According to r²SCAN, orthorhombic MgFr$_2$Te$_2$ [Ibam, no. 72] has a density ρ of 5.084 g/cc, a ⟨d$_{NN}$⟩ of 3.282 Å, a lattice parameter along the a axis of 8.193 Å, a cell length b of 15.71 Å, a c lattice constant of 7.362 Å and an average distance from the Mg site to its 4 nearest neighbors of 2.832 Å.
According to GGA-PBEsol, Tl3InCu2Cl4Br4 [Amm2] has a density ρ of 6.108 g/cc, a ⟨d$_{NN}$⟩ of 2.651 Å, a lattice parameter along the a axis of 6.708 Å, a cell length b of 6.698 Å, a c lattice constant of 15.93 Å and an average distance from Tl to its 9 nearest neighbors of 3.298 Å.